Crystal	Theory	Shortest interatomic distance across the interface [angstrom]	Dipole potential step across the interface [eV]
film of SrHg (110) (Pm-3m) on HgCdTe2 (100) (P-4m2) [zincblende (110)]	r2SCAN+rVV10	2.83	-1.86
P4/mmm MnPt(001) on Pnnm RuP2(101)	r2SCAN+rVV10	2.31	-0.48